[HSE06+D3] In6TeSe2S3 [P3m1]: cell volume V (12 atoms) = 354.2 Å³
[r²SCAN] lead(IV) sulfide [I4/mcm]: cell volume V = 285.7 Å³, number of formula units Z = 4